According to PBEsol, GeP4SiSn2 (I-4, #82) has a unit cell volume of 338.3 Å³, a number of atoms in the cell of 16 and a volume per atom of 21.14 Å³.
At the PBEsol level, Ga2HfNi4Y (P-6m2, #187) shows a unit cell volume (8 atoms) of 118.9 Å³ and a volume per atom of 14.86 Å³.
At the r2SCAN level, AuMg2Sc (Cmcm, #63) shows a unit cell volume of 334.6 Å³, a number of atoms in the cell of 16 and a volume per atom of 20.91 Å³.
At the MACE-MPA-0 (machine-learned potential) level, AsCuPdSbSr (P4/nmm, #129) shows a unit cell volume of 215.9 Å³ and a number of atoms in the cell of 10.
At the PBEsol level, orthorhombic AgCl2Cs shows a unit cell volume of 457.3 Å³, a number of formula units Z of 4 and a volume per atom of 28.58 Å³.
At the PBEsol+D3(BJ) level, scheelite-type CaF4Zn shows a unit cell volume (Z = 4) of 295.7 Å³.
At the r2SCAN level, BaPd (P63/mmc, #194) shows a unit cell volume of 124.6 Å³, a number of formula units Z of 2 and a volume per atom of 31.15 Å³.
At the r2SCAN+U level, dilithium manganese silicate (Pmn21, #31) shows a unit cell volume of 167.5 Å³ and a number of atoms in the cell of 16.
At the r2SCAN+U+rVV10 level, CrF6Hf (I4/mmm, #139) shows a unit cell volume (16 atoms) of 274.1 Å³.
At the PBEsol level, Bi3Ni4Sb (P-6m2, #187) shows a unit cell volume of 146.9 Å³, a number of atoms in the cell of 8 and a volume per atom of 18.36 Å³.
According to r2SCAN, Eu2LuS3 (P-3m1) has a unit cell volume (6 atoms) of 137.2 Å³.
At the HSE06+D3 level, CTe2 (Cmce) shows a unit cell volume (12 atoms) of 447.9 Å³ and a volume per atom of 37.32 Å³.
According to r2SCAN, BaScCu4 (P6/mmm) has a unit cell volume of 120.1 Å³, a number of formula units Z of 1 and a volume per atom of 20.01 Å³.
According to mBEEF, Al6P3AsSb2 (P3m1) has a unit cell volume of 283.0 Å³ and a number of atoms in the cell of 12.
According to HISS, BaCdSr2 (I4/mmm, #139) has a unit cell volume (16 atoms) of 770.6 Å³.
At the r2SCAN level, LaScAl2O6 (P4/mmm) shows a unit cell volume (10 atoms) of 101.3 Å³ and a volume per atom of 10.13 Å³.
At the r2SCAN level, CuInSn (P3m1, #156) shows a unit cell volume of 63.61 Å³ and a number of atoms in the cell of 3.
According to r2SCAN+rVV10, Ta4WMo2As2 (I4/mmm) has a unit cell volume (18 atoms) of 302.0 Å³.
According to SevenNet-l3i5 (machine-learned potential), BaSrTi2O6 (P4/mmm) has a unit cell volume (10 atoms) of 127.0 Å³.
According to r2SCAN, Li4O8Pt3 (R-3m, #166) has a unit cell volume (hexagonal axes, 45 atoms) of 475.7 Å³.
According to PBEsol, AlFe6Ga3Re6 (Fmm2, #42) has a unit cell volume of 839.3 Å³ and a number of formula units Z of 4.
At the PET-OMAD-S+D3(BJ) (machine-learned potential) level, gallium monosulfide (R-3m, #166) shows a unit cell volume (hexagonal axes) of 242.9 Å³ and a number of atoms in the cell of 12.
According to rev-vdW-DF2, Sn2CdZnSe4 (I-42m) has a unit cell volume of 505.4 Å³ and a number of formula units Z of 2.
According to LDA, Rb4IF3 (Pm-3m) has a unit cell volume of 241.3 Å³ and a number of atoms in the cell of 8.